Computed values

CoRuSi₄ in P4/mmm
functional: GGA-PBEsol
cell volume: 81.34 Å³
number of atoms in the cell: 6

FNa₂O₂Rh in P3̄m1
functional: SevenNet-0 (machine-learned potential)
cell volume (6 atoms): 70.40 Å³

C₃TaTiW in I4mm
functional: PET-OMat-S (machine-learned potential)
cell volume: 127.9 Å³
number of formula units Z: 2

Rb4I3Br in Cmmm
functional: r2SCAN+rVV10
cell volume (16 atoms): 744.5 Å³
volume per atom: 46.53 Å³

CCs in Immm
functional: WC
cell volume (Z = 4): 266.0 Å³

HfO₆SnZr in P3m1
functional: PW91
cell volume (9 atoms): 100.1 Å³

As₃Ga₃InSb in P3m1
functional: DFT-LDA
cell volume: 201.0 Å³
number of formula units Z: 1
volume per atom: 25.12 Å³

Ru₃TaZn₂ in P4/mmm
functional: MACE-MPA-0 (machine-learned potential)
cell volume: 87.94 Å³
number of atoms in the cell: 6
volume per atom: 14.66 Å³

Cl₄Ge₂H₂ in P2₁/c
functional: HSE06+D3
cell volume: 412.7 Å³
number of formula units Z: 2

CuNb₆Ni in Pm3̄
functional: SevenNet-l3i5 (machine-learned potential)
cell volume (Z = 1): 134.2 Å³

AuCa₃Ge₂In₃ in P6̄2m
functional: r²SCAN
cell volume (9 atoms): 211.6 Å³
volume per atom: 23.51 Å³

Cl₂Te₁₈ in C2
functional: r2SCAN+D4
cell volume: 1377 Å³
number of atoms in the cell: 40
volume per atom: 34.43 Å³

CsLaSeTe in R3m
functional: GGA-PBEsol
cell volume (hexagonal axes): 458.0 Å³
number of atoms in the cell: 12

BaMgCu2 in C2/m
functional: GGA-PBEsol
cell volume: 190.6 Å³
number of atoms in the cell: 8
volume per atom: 23.83 Å³

B₉C₂N₉ in P1
functional: r2SCAN+rVV10
cell volume (60 atoms): 528.0 Å³

BaCoCuO₅Y in P4/nmm
functional: r²SCAN
cell volume: 225.2 Å³
number of formula units Z: 2

Cd₄HfO₈Si in P2/m
functional: HSE
cell volume: 168.2 Å³
number of formula units Z: 1
volume per atom: 12.02 Å³

InNaSe₂ in R3̄m
functional: MACE-MPA-0 (machine-learned potential)
cell volume (hexagonal axes, Z = 3): 295.9 Å³
volume per atom: 24.66 Å³

AuGa₂InLa in Imm2
functional: r²SCAN
cell volume (10 atoms): 221.6 Å³

Ta2Mn2IrRh3 in Fmmm
functional: r²SCAN
remark: doubtful: it relaxed to a cell whose proportions differ from the given one's by over 8%
cell volume: 473.6 Å³
number of atoms in the cell: 32

β-InSe
functional: r2SCAN+rVV10
cell volume (Z = 4): 235.4 Å³

GeSiSn in C2/m
functional: PET-OMAD-S (machine-learned potential)
cell volume (Z = 4): 304.0 Å³

B2 RhGa in Pm-3m
functional: r2SCAN+rVV10
cell volume (2 atoms): 26.82 Å³

GaO₃Ti in R3c
functional: DFT-LDA
cell volume (hexagonal axes): 296.3 Å³
number of formula units Z: 6

BiSbTe3 in Cc
functional: MACE-MPA-0 (machine-learned potential)
cell volume (20 atoms): 711.4 Å³

Ba₂Ga₂O₅ in Imma
functional: r²SCAN
cell volume (36 atoms): 521.4 Å³

Bi-I
functional: PET-OMat-S (machine-learned potential)
cell volume (hexagonal axes): 220.1 Å³
number of atoms in the cell: 6

chalcopyrite AgGaSe₂
functional: PET-MAD-S 1.6 (machine-learned potential)
cell volume: 397.9 Å³
number of formula units Z: 4

Rb2AsP2 in Fmmm
functional: r2SCAN+rVV10
cell volume (40 atoms): 1290 Å³

ZnIn2 in I4/mcm
functional: GGA-PBE
cell volume: 279.3 Å³
number of formula units Z: 4
volume per atom: 23.28 Å³

BiInSe₂ in Cm
functional: PET-OMAD-S (machine-learned potential)
cell volume: 873.8 Å³
number of atoms in the cell: 32

Co₄Cu₃Ni₅ in Pmm2
functional: r²SCAN
cell volume: 131.3 Å³
number of formula units Z: 1